First-principles data

1. tetragonal RuFeLa₂As₂O₂ (P4̄m2, No. 115): DFT-r2SCAN field gradient's asymmetry (Ru) 0.00, field gradient Vzz (As) 1.52 ×10²¹ V/m², field gradient's asymmetry (As) 0.20
2. orthorhombic Eu<sub>2</sub>Ir<sub>3</sub>Ga<sub>9</sub> (Cmcm, No. 63): DFT-r2SCAN field gradient's asymmetry (Eu) 0.21
3. cubic Ni<sub>2</sub>InO<sub>4</sub> (Fd-3m, No. 227): r²SCAN+U field gradient's asymmetry (O) 0.00, quadrupole coupling size (O) 1.05 MHz, highest NQR line (O) 0.316 MHz
4. tetragonal MgTiCu<sub>4</sub>Al<sub>2</sub> (P4/mmm, No. 123): DFT-r2SCAN field gradient's asymmetry (Cu) 0.51, quadrupole coupling size (Cu) 7.14 MHz, highest NQR line (Cu) 3.72 MHz
5. tetragonal La<sub>6</sub>CuAu (I4/mmm, No. 139): DFT-r2SCAN field gradient's asymmetry (Cu) 0.00
6. cubic Cs<sub>4</sub>SnGe<sub>3</sub>Cl<sub>12</sub> (Im-3m, No. 229): r²SCAN+rVV10 field gradient's asymmetry (Ge) 0.00, quadrupole coupling size (Ge) 10.5 MHz, highest NQR line (Ge) 1.75 MHz
7. rhombohedral MgHf<sub>2</sub>Rh<sub>4</sub>Zn (R-3m, No. 166): DFT-r2SCAN field gradient's asymmetry (Zn) 0.00, quadrupole coupling size (Zn) 0.123 MHz, highest NQR line (Zn) 0.037 MHz
8. cubic bismuth iridate (Fd-3m, No. 227): DFT-r2SCAN field gradient's asymmetry (Bi) 0.00